Simulation summary

## Na2SrSe2 (P-3m1)
PBEsol results
net magnetic moment: 0.0 μB/atom

## orthorhombic K2Zn (Pnma)
r²SCAN+rVV10 results
net magnetic moment: 0.0 μB/atom

## monoclinic C3K2O7 (C2)
r2SCAN results
net magnetic moment: 0.0 μB/atom

## orthorhombic FeNa5O4 (Pmmn)
r2SCAN results
net magnetic moment: 0.0 μB/atom

## Mn3B10 (C2/m)
r2SCAN results
net magnetic moment: 0.0 μB/atom

## monoclinic AgHgIS (P2/m)
r²SCAN+rVV10 results
net magnetic moment: 0.0 μB/atom

## cubic IrLi2Si (F-43m)
PBEsol results
net magnetic moment: 0.0 μB/atom

## hexagonal Ba2Br6Ca (P-62m)
r²SCAN+rVV10 results
net magnetic moment: 0.0 μB/atom

## ZrTaN2 (P63/mmc)
r2SCAN results
net magnetic moment: 0.0 μB/atom

## trigonal Cl2SSc2 (P-3m1)
r²SCAN+rVV10 results
net magnetic moment: 0.0 μB/atom

## tetragonal EuKMn2O6 (P4/mmm)
HSE06 results
net magnetic moment: 0.0 μB/atom

## tetragonal AsMn2O2PY2 (P4mm)
r2SCAN results
net magnetic moment: 0.0 μB/atom

## tetragonal Br6In2Zr (P4/mnc)
vdW-DF-cx results
net magnetic moment: 0.0 μB/atom

## hexagonal CaNi2 (P63/mmc)
PBE results
net magnetic moment: 0.0 μB/atom

## rhombohedral Ni3O6S (R3), spins ferromagnetic
PBE results
net magnetic moment: 0.6 μB/atom

## rhombohedral MnNi2Zn2 (R-3m)
r2SCAN results
net magnetic moment: 0.0 μB/atom

## CaHfN2 (R-3m)
r2SCAN results
net magnetic moment: 0.0 μB/atom

## trigonal NiPdTe2 (P-3m1)
r²SCAN+rVV10 results
net magnetic moment: 0.0 μB/atom

## orthorhombic Bi2CuKS4 (Cmc21)
r²SCAN+rVV10 results
net magnetic moment: 0.0 μB/atom

## tetragonal Au2BeI4 (I41/a)
r²SCAN+rVV10 results
net magnetic moment: 0.0 μB/atom

## orthorhombic AlNb2O6 (Cmmm)
r²SCAN+D4 results
net magnetic moment: 0.0 μB/atom

## ZnBe2N2 (R-3m)
HSE06 results
net magnetic moment: 0.0 μB/atom

## Ca2FeN2 (C2/m)
r2SCAN results
net magnetic moment: 0.0 μB/atom

## cubic Ni2SiO4 (nickel orthosilicate) (Fd-3m)
r2SCAN results
net magnetic moment: 0.0 μB/atom

## orthorhombic Ag2Cl4NaTl (Pmmm)
r2SCAN results
net magnetic moment: 0.0 μB/atom

## Ca2Pd2NH (Pmmm)
r2SCAN results
net magnetic moment: 0.0 μB/atom

## rhombohedral CaF6Ge (R-3)
HSE06 results
net magnetic moment: 0.0 μB/atom

## orthorhombic CoF4K (Pmm2)
HSE06 results
net magnetic moment: 0.1 μB/atom

## tetragonal Mn2Sb2Sr (I41md)
r2SCAN results
net magnetic moment: 0.0 μB/atom

## orthorhombic AlLiO4Tc (Imm2)
r2SCAN results
net magnetic moment: 0.0 μB/atom

## cubic Ca3Ga4Ni4 (I-43m)
r²SCAN+rVV10 results
net magnetic moment: 0.0 μB/atom

## K4ZrTiO6 (Cm)
r2SCAN results
net magnetic moment: 0.0 μB/atom